{"compound": "2H-TaS2", "space_group": "P63/mmc", "method": "r2SCAN+rVV10", "remark": "the magnetic order is undecided", "largest local moment [Bohr magnetons]": 0.30, "magnetisation μ0M [T]": 0.14, "magnitude of the spin polarisation of the Fermi-level density of states [%]": 52, "FM stabilisation energy against the most favourable competing order [meV per magnetic atom]": 1.1}
{"compound": "MnYSbO", "space_group": "P4/nmm, #129", "method": "r2SCAN+rVV10", "largest local moment [Bohr magnetons]": 3.95, "magnetisation μ0M [T]": 0.00, "FM stabilisation energy against the most favourable competing order [meV per magnetic atom]": -342}